Within r2SCAN+D3, BiHgS2Cl (space group Pnma) is found to have a cell volume (20 atoms) of 479.8 Å³ and a volume per atom of 23.99 Å³. orthorhombic ordered CuTe<sub>0.75</sub>S<sub>0.25</sub> (space group Pmn2<sub>1</sub>) was studied in HSE06, where its unit cell volume (16 atoms) equals 372.8 Å³ and its volume per atom equals 23.30 Å³. rhombohedral ULa<sub>6</sub>O<sub>12</sub> (space group R-3) was studied in MACE-MPA-0 (machine-learned potential), where its unit-cell volume (hexagonal axes) equals 959.2 Å³ and its number of formula units Z equals 3. MgAl(PO4)F2 (space group Pna21) was studied in r2SCAN, where its volume of the unit cell equals 354.6 Å³ and its number of formula units Z equals 4. tetragonal Pd<sub>6</sub>LiTe (space group I4/mmm) was studied in r2SCAN, where its unit cell volume equals 245.1 Å³ and its number of atoms in the cell equals 16. triclinic Pt<sub>3</sub>La<sub>3</sub>Ge (space group P-1) was studied in MACE-MPA-0 (machine-learned potential), where its cell volume equals 339.4 Å³ and its number of formula units Z equals 2. rhombohedral Al<sub>4</sub>AgCo<sub>2</sub>Ir (space group R-3m) was studied in HSE06 (remark: doubtful: the cells may be in different spin or electronic states, so their differences needn't come from the stated change), where its cell volume V (hexagonal axes) equals 311.2 Å³ and its number of formula units Z equals 3. hcp germanium (space group P6<sub>3</sub>/mmc) was studied in r2SCAN, where its unit cell volume (2 atoms) equals 37.15 Å³. tetragonal ordered Zr<sub>0.5</sub>Hf<sub>0.5</sub>C (space group P4/mmm) was studied in PBE, where its conventional cell volume (4 atoms) equals 51.21 Å³. rhombohedral GaBi<sub>2</sub>ScO<sub>6</sub> (space group R-3) was studied in PBEsol, where its cell volume (hexagonal axes, 30 atoms) equals 378.1 Å³ and its volume per atom equals 12.60 Å³. monoclinic SnGa<sub>3</sub>Rh<sub>2</sub>Ca<sub>2</sub> (space group Cm) was studied in r2SCAN, where its cell volume equals 316.5 Å³ and its number of formula units Z equals 2. Within r2SCAN, hexagonal BiIn<sub>2</sub>Ni<sub>3</sub> (space group P6/mmm) is found to have a cell volume V (6 atoms) of 105.9 Å³. rhombohedral Al<sub>15</sub>CrC<sub>12</sub> (space group R3m) was studied in PBEsol, where its unit-cell volume (hexagonal axes) equals 963.5 Å³ and its number of atoms in the cell equals 84. Within r2SCAN-L, hexagonal TlNaSe<sub>2</sub> (space group P-6m2) is found to have a unit cell volume of 118.3 Å³, a number of formula units Z of 1 and a volume per atom of 29.58 Å³. hexagonal AuCaSi<sub>2</sub> (space group P6<sub>3</sub>/mmc) was studied in r2SCAN, where its cell volume V (Z = 2) equals 162.9 Å³. Within r2SCAN, orthorhombic NiCuSbS<sub>3</sub> (space group P2<sub>1</sub>2<sub>1</sub>2<sub>1</sub>) is found to have a unit cell volume of 449.0 Å³ and a number of atoms in the cell of 24. Within vdW-DF3-opt2, orthorhombic Cu<sub>3</sub>SrBaO<sub>5</sub> (space group Amm2) is found to have a cell volume of 282.6 Å³ and a number of atoms in the cell of 20. orthorhombic Zn<sub>2</sub>NiHf (space group Cmcm) was studied in r2SCAN, where its unit cell volume (16 atoms) equals 236.2 Å³ and its volume per atom equals 14.76 Å³. monoclinic Al<sub>5</sub>In (space group P2/m) was studied in r2SCAN+D3(BJ)-ATM, where its conventional cell volume (Z = 1) equals 103.8 Å³ and its volume per atom equals 17.30 Å³. orthorhombic zinc germanium nitride was studied in PBEsol, where its cell volume (Z = 4) equals 181.2 Å³. Within HSE06, Mg₄SeSTe₂ (space group C2) is found to have a unit cell volume of 458.1 Å³ and a number of formula units Z of 2. tetragonal ordered Mg<sub>0.5</sub>Zn<sub>0.5</sub>Mn<sub>2</sub>As<sub>2</sub> (space group I-42m) was studied in r2SCAN+rVV10, where its unit cell volume (20 atoms) equals 412.4 Å³. Within r2SCAN+rVV10, hexagonal RuMg<sub>2</sub>LiH<sub>7</sub> (space group P6<sub>3</sub>/mmc) is found to have a unit cell volume (Z = 2) of 199.1 Å³. orthorhombic Ta<sub>2</sub>O<sub>5</sub> (tantalum pentoxide) (space group Pmm2) was studied in MACE-MPA-0 (machine-learned potential) (remark: doubtful), where its cell volume (Z = 2) equals 178.9 Å³ and its volume per atom equals 12.78 Å³.